Computed values

V-Mo compound V₁₁Mo (Immm)
functional: DFT (LDA)
density of states N(E) averaged over approximately E_F ± 0.4 eV: 1.536 states/eV per atom